HSE06 predicts that Zr2VN3 (Immm) has a volume of the unit cell of 135.0 Å³ and a number of atoms in the cell of 12.

r2SCAN0 predicts that indium phosphide has a unit cell volume (8 atoms) of 202.1 Å³.

r2SCAN+rVV10 gives BaAgZnAlTe4 (I-4) a volume of the unit cell of 503.0 Å³ and a number of formula units Z of 2.

r2SCAN predicts that calcium fluoride (P42/mnm, #136) has a conventional cell volume of 95.04 Å³, a number of formula units Z of 2 and a volume per atom of 15.84 Å³.

HSE06 gives Nb5W (C2/m, #12) a volume of the conventional unit cell of 209.3 Å³, a number of atoms in the cell of 12 and a volume per atom of 17.44 Å³.

MACE-MPA-0 (machine-learned potential) gives Ti2Co3NiAl6 (I4mm, #107) a unit cell volume (Z = 2) of 315.7 Å³ and a volume per atom of 13.15 Å³.

SevenNet-l3i5 (machine-learned potential) gives B1 lead selenide a cell volume V (8 atoms) of 240.7 Å³.

r2SCAN gives Ca2Rh3P (P4132, #213) a volume of the conventional unit cell (24 atoms) of 398.9 Å³ and a volume per atom of 16.62 Å³.